Computed values

compound  space group  case  functional  remark  surface energy [J/m²]
hexagonal MoGe₂ (molybdenum digermanide)  #180  (0001) facet, thickness t = 6.7 Å  DFT (PBEsol)  -  1.74
GeSi9C10  P3m1  (10-13) surface  DFT (r2SCAN)  may be polar  3.59
tetragonal Cd1 Cu1 Hg1 In1 S4 (102) surface  #82  -  r²SCAN+rVV10  -  0.58
orthorhombic Ag7 Cd1 Cr8 Hf8 S32 (101) surface  #42  -  DFT (r2SCAN)  -  0.63
Ta3W2Mo3  Immm  (100) surface, 8.0 Å film  DFT (r2SCAN)  -  3.69
RuRh2Pt6  C2/m  (100) surface, 8.2 Å film  DFT-LDA  doubtful: it includes the strain energy of another functional's geometry  2.67
orthorhombic Mg11 S16 Ti1 Zn4 (100) surface  #42  -  DFT (r2SCAN)  -  0.48
tetragonal Ac1 Cu1 Sb2 (116) surface  #139  -  r²SCAN+rVV10  -  0.95
tetragonal Al8 Fe4 Nd1 (100) surface  #139  -  DFT (r2SCAN)  -  1.56
InSnTe2  R-3m  (10-17) surface  r²SCAN+rVV10  -  0.38
orthorhombic Sr₂SiO₄ (distrontium silicate)  #70  (010) facet, thickness t = 7.6 Å  DFT (PBEsol)  -  1.16
ReAu5Bi3Sb9  P-3  (11-21) surface  DFT (r2SCAN)  perhaps lowered by a distortion  0.58
hexagonal Al3 Co1 La3 Si2 (10-10) surface  #189  thickness t = 6.1 Å  hybrid DFT (HSE06)  doubtful: it includes the strain energy of another functional's geometry  1.17
B2 ScCu (110) surface  #221  ScCu-terminated, with ScCu beneath  DFT (r2SCAN)  -  1.41
rhombohedral Cu3 Si2 (10-11) surface  #166  thickness t = 4.6 Å  vdW-DF-C09  doubtful: it includes the strain energy of another functional's geometry  1.65
tetragonal Cu1 Pt5 (118) surface  #139  -  DFT (r2SCAN)  -  1.79
orthorhombic Fe1 Sc1 Si1 (001) surface  #62  terminated by half a plane of Si, with half a plane of Fe, half a plane of Fe, half a plane of Si and Sc beneath  DFT (r2SCAN)  -  2.11
orthorhombic Mo2 N8 Re4 V3 (001) surface  #31  -  DFT (r2SCAN)  -  2.83
InGaO2  R-3m  (11-20) surface, 9.0 Å film  r²SCAN+D3(BJ)-ATM  doubtful: it includes the strain energy of another functional's geometry  1.49
cubic Mg30 Sn1 Te32 (100) surface  #215  -  r²SCAN+rVV10  -  0.66
half-Heusler yttrium platinum antimonide (110) surface  -  -  DFT (r2SCAN)  -  1.24
rock-salt stannous telluride (110) surface  -  -  r²SCAN+rVV10  -  0.41
monoclinic Ba1 Mg2 O7 Si2 (11-2) surface  #15  Ba-terminated, with BaO and 4 O beneath  DFT (r2SCAN)  -  1.01
orthorhombic Ca4 Cd3 Hf8 O24 Zn1 (010) surface  #26  -  DFT (r2SCAN)  -  1.42